Calculations on Cd2Ag3 (space group #71) (-1.5% uniaxial strain along [001]) with vdW-DF3-opt1 yield a density of states within about 0.2 eV of the Fermi energy of 0.275 states/eV per atom.
Calculations on Zr2P2O (space group #12) (-3% biaxial strain in the (100) plane, other dimensions held) with vdW-DF-cx (remark: doubtful: the result may owe much to the strain of another method's geometry) yield a density of states within about 0.2 eV of the Fermi energy of 0.163 states/eV per atom.
With DFT-HSE06, we obtain for ScRhCu4 (space group #216) (on the lattice of TiRhCu4) a density of states within about 0.2 eV of the Fermi energy of 0.498 states/eV per atom.
Calculations on Mg3TiRh4 (space group #123) with HISS yield a density of states within about 0.2 eV of the Fermi energy of 0.277 states/eV per atom.
With DFT-r2SCAN, we obtain for Ni5Al2In (space group #65) a density of states within about 0.2 eV of the Fermi energy of 0.483 states/eV per atom.
Calculations on MgAgInSn (space group #8) with PBEsol+D3 yield a density of states within about 0.2 eV of the Fermi energy of 0.350 states/eV per atom and an average band velocity magnitude at EF of 6.557 10⁵ m/s.
Calculations on Ba2In6Cd (space group #164) with OFR2 yield a density of states within about 0.2 eV of the Fermi energy of 0.506 states/eV per atom.
Calculations on FrRhF6 (space group #148) with DFT-PBEsol yield a density of states within about 0.2 eV of the Fermi energy of 0.955 states/eV per atom, a degree of spin polarisation around EF of -100 %, a Hill-averaged shear modulus GH of 4.60 GPa, an E_Hill of 11.78 GPa, a stiffness matrix element C11 of 16.58 GPa and a stiffness matrix element C12 of 4.10 GPa.